Calculated properties

Within AMSET (on r²SCAN's bands), ZrSnSe4 (Imm2) is found to have an electron drift mobility in the photodiode of 33.1 cm²/(V s) and a hole mobility in the photodiode of 30.1 cm²/(V s).